DFT results

According to r²SCAN, NaLiB2O4 (R3) has a formation energy of -2.45 eV/atom.
According to GGA-PBEsol, Zr10Fe10Si10H9 (No. 81) has a density of 6.37 g/cm³ and a states at Fermi level of 0.70 per eV per atom.
According to r²SCAN, Pt6Be2Al7 (C2/m) has a volume of 15.3 Å³/atom.
According to HSE, SrCaSn (Pnma) has a formation energy of -0.74 eV/atom.